Q: What does DFT-PBEsol give for Pb$_6$STe$_5$ (space group P$\bar{3}$m1, No. 164)?
A: The unit cell volume is 383.9 Å³ and the number of atoms in the cell is 12.

Q: What does DFT-PBE give for LiBaPrTe$_3$ (space group Cmcm, No. 63)?
A: The unit cell volume is 829.7 Å³ and the number of atoms in the cell is 24.

Task: estimate the r2SCAN+rVV10 result for SrLa$_2$Br$_8$ (space group C2/m, No. 12).
Answer: unit cell volume (22 atoms) 720.5 Å³ and volume per atom 32.75 Å³

Task: estimate the PET-MAD-S 1.6 (machine-learned potential) result for GeSi$_3$C$_4$ (space group P$\bar{4}$3m, No. 215).
Answer: cell volume 85.86 Å³ and number of formula units Z 1

Task: estimate the r2SCAN+U result for Y-114 (space group Cm, No. 8).
Answer: conventional cell volume (Z = 2) 354.1 Å³

Task: estimate the PBE+U result for V$_2$GeO$_5$ (space group Cmc2$_1$, No. 36).
Answer: unit cell volume 360.3 Å³, number of atoms in the cell 32 and volume per atom 11.26 Å³

Q: What does DFT-r2SCAN give for PbMn2O6 (space group P-31m)?
A: The cell volume is 96.30 Å³ and the number of formula units Z is 1.

Q: What does DFT-PBEsol give for CsIrPtSiAs (space group Imm2, No. 44)?
A: The cell volume is 233.2 Å³ and the number of formula units Z is 2.

Task: estimate the DFT-r2SCAN result for KY$_2$AgS$_4$ (space group R3m, No. 160).
Answer: cell volume (hexagonal axes) 591.4 Å³ and number of atoms in the cell 24

Q: What does BLYP give for Ni$_3$Sn (space group Pmmn, No. 59)?
A: The cell volume V is 110.0 Å³ and the number of atoms in the cell is 8.

Task: estimate the r2SCAN+D3(BJ) result for C$_4$N$_5$S$_3$ (space group P$\bar{1}$, No. 2).
Answer: unit-cell volume 324.4 Å³ and number of formula units Z 2

Task: estimate the DFT-PBEsol result for SbTeSe (space group C2/m, No. 12).
Answer: volume of the conventional unit cell 347.6 Å³, number of formula units Z 4 and volume per atom 28.97 Å³

Task: estimate the DFT-r2SCAN result for D019 ZrNi$_3$.
Answer: volume of the conventional unit cell (Z = 2) 102.6 Å³

Q: What does DFT-PBEsol give for ordered In$_{0.8}$Ga$_{0.2}$As (space group Imm2, No. 44)?
A: The unit cell volume (20 atoms) is 539.9 Å³.

Q: What does r2SCAN+rVV10 give for Cu3GeS4 (space group I-42m)?
A: The unit-cell volume (16 atoms) is 283.8 Å³.

Task: estimate the r2SCAN+U+rVV10 result for CdCl2-type nickelous chloride (space group R$\bar{3}$m, No. 166).
Answer: conventional cell volume (hexagonal axes, 9 atoms) 179.4 Å³ and volume per atom 19.93 Å³